RbPbI2F (P4/mmm) by r2SCAN+rVV10 → cell volume per atom 38.2 Å3/atom
MoSn3As6 (P21), no spin by r2SCAN+rVV10 → formation enthalpy -0.08 eV/atom
CsLu3Cu2Te6 (C2/m) by r2SCAN+rVV10 → average Cs Bader charge 0.81 e, average Lu Bader charge 1.78 e, average Cu Bader charge 0.14 e, average Te Bader charge -1.07 e
CoTaTe2 (P21/c) by r2SCAN with spin–orbit coupling → magneto-crystalline anisotropy energy density K_MCA 0.61 MJ/m³, MCA energy 0.35 meV per magnetic atom